{"formula": "triclinic Cu₆OF₁₁", "sg": "P1", "xc": "r²SCAN", "hole effective mass m_h* at 13° from [001] [m_0]": 12, "effective mass of holes at 16° to the ac-plane normal [m_0]": 17, "hole effective mass at 10° from the a* axis [m_0]": 42}
{"formula": "tetragonal Al₄NPAs₂", "sg": "P4̄m2", "xc": "GGA-PBEsol", "remark": "doubtful", "direction-averaged optical dielectric constant": 9.554, "κ_l,avg (300 K) [W m⁻¹ K⁻¹]": 19.02, "phonon thermal conductivity perpendicular to the c-axis at 300 K [W m⁻¹ K⁻¹]": 21.97, "lattice thermal conductivity κ_L along c at 300 K [W m⁻¹ K⁻¹]": 13.11, "mean κ_lat of the monoisotopic crystal at T = 300 K [W m⁻¹ K⁻¹]": 19.02, "n_avg (long-wavelength limit, mean over directions)": 3.091}
{"formula": "orthorhombic ordered Mg₀.₅Cd₀.₅S₀.₂₅Se₀.₅Te₀.₂₅", "sg": "Amm2", "xc": "TM", "calculated E_g [eV]": 1.30}
{"formula": "TlNiAtO6", "sg": "P312", "xc": "r2SCAN+U", "⟨V_Bader⟩(Tl) [Å³]": 15.9, "⟨V_Bader⟩(Ni) [Å³]": 8.4, "⟨V_Bader⟩(At) [Å³]": 11.6, "⟨V_Bader⟩(O) [Å³]": 13.2}
{"formula": "4H-SiC with a Sn₀.₆La₀.₄O₁.₈ overlayer", "xc": "r2SCAN with hybrid band edges", "remark": "a learned potential made the glass; this method failed a lab check: barrier for electrons", "conduction-edge offset (Sn₀.₆La₀.₄O₁.₈ minus 4H-SiC) [eV]": -1.04}
{"formula": "monoclinic CaMnSi₂O₆", "sg": "C2/c", "xc": "r2SCAN+U", "valence-band separation E_v1 − E_v2 within the VBM spin channel [eV]": 0.02}
{"formula": "orthorhombic Sr-Zn-Ga-Al compound SrZn₂GaAl", "sg": "Imm2", "xc": "r²SCAN", "wavelength of the dip in R(λ) [nm]": 660, "reflectance at the local minimum of the reflection spectrum [%]": 46}
{"formula": "Co in place of Ti at the interface of Ti5Si3(0001) on Si(111)", "case": "0.49×10¹⁴ per cm²", "xc": "r²SCAN", "remark": "another sort of site lies lower; a nearly equal site gives another shift; an idealized interface; this method failed its lab check", "ΔSBH for electrons (doped − undoped) [eV]": -0.03}
{"formula": "triclinic Li₄As₂O₇", "sg": "P1̄", "xc": "r²SCAN", "electron–LO-phonon coupling constant α_e": 2.07, "binding energy of the electron polaron [meV]": 168, "polaronic electron mass [m_0]": 0.93, "hole Fröhlich coupling constant": 6.67, "⟨ħω_LO⟩ [meV]": 79}
{"formula": "rhombohedral MgLu₂HfO₆ (magnesium lutetium hafnium oxide)", "sg": "R3̄", "xc": "HSE", "calculated min. direct gap [eV]": 6.007}
{"formula": "tetragonal La-Zn compound LaZn₄", "sg": "I4/mmm", "xc": "r²SCAN", "interband ε_2 at 0.5 eV": 73, "interband ε_2 at 0.75 eV": 51, "interband ε_2 at 1 eV": 32, "interband ε_2 at 1.25 eV": 25, "interband ε_2 at 1.5 eV": 19, "interband ε_2 at 2 eV": 16}
{"formula": "KHgSbS3", "sg": "C2/c", "case": "(001) surface, ending in K over Sb, from the bulk band edges", "xc": "HSE", "surface electron affinity (EA) [eV]": 2.25}
{"formula": "Ba3SrCo4O12", "sg": "Pm", "xc": "r2SCAN+U shifted to the HSE06 gap", "n (E ∥ b, λ = 589 nm)": 2.34, "refractive index at 589 nm normal to the ab plane": 2.34, "refractive index along the a axis at 589 nm": 2.71}
{"formula": "orthorhombic RbTbCdTe₃ (rubidium terbium cadmium telluride)", "sg": "Cmcm", "xc": "HSE", "remark": "4f levels left out", "calculated E_g [eV]": 2.16}
{"formula": "tetragonal MgSnO (magnesium tin oxide)", "sg": "P4/nmm", "xc": "r2SCAN+rVV10", "atomic volume [Å^3/atom]": 19.7}
{"formula": "MgSn2As2", "sg": "R-3m", "xc": "r2SCAN+rVV10", "E_form [eV atom⁻¹]": -0.28}
{"formula": "orthorhombic ordered SnSe₀.₅Te₀.₅", "sg": "Pmn2₁", "xc": "GW (G0W0@r2SCAN)", "calculated min. direct gap [eV]": 1.153}
{"formula": "monoclinic InGa₂Te₂Se", "sg": "Cm", "case": "-1.5% biaxial strain in the (001) plane", "xc": "r2SCAN+D3(BJ)", "elastic strain energy [meV per atom]": 2.313, "⟨σ_∥⟩ (tension positive) [GPa]": -0.800}
{"formula": "tetragonal Nb-Al compound NbAl₃", "sg": "P4/mmm", "xc": "r2SCAN+rVV10", "atomic volume [Å^3/atom]": 16.4}
{"formula": "C18H18N2O6", "sg": "P-1", "xc": "r2SCAN+rVV10", "E_form [eV atom⁻¹]": -0.29}
{"formula": "orthorhombic Ca₂SnO₄ (calcium tin oxide)", "sg": "Imma", "case": "V_O, site 8h at 0 0.04 0.25, in the growth that favours it most", "xc": "r2SCAN with HSE06 band edges", "remark": "further charges may be stable", "E_f(q = +2, E_F = E_VBM) [eV]": -2.90, "E_f(q = +1, E_F = E_VBM) [eV]": -0.61, "E_f(q = 0, E_F = E_VBM) [eV]": 1.96}
{"formula": "monoclinic Sc-Co-Ga compound Sc₄Co₄Ga", "sg": "C2/m", "xc": "r²SCAN", "avg. Bader charge (Sc) [e]": 1.48, "avg. Bader charge (Co) [e]": -1.33, "avg. Bader charge (Ga) [e]": -0.57}
{"formula": "tetragonal CuAlSe₂ (101)/trigonal Er₂O₂Se (0001)", "xc": "r2SCAN+rVV10", "work per unit area to separate the interface into two free surfaces [J m-2]": 0.68, "shortest film–substrate distance [Å]": 1.75, "interface dipole potential step ΔV [eV]": 1.27}
{"formula": "K2NaGaSb2", "sg": "Ibam", "xc": "HSE", "calculated minimum direct band gap [eV]": 1.19}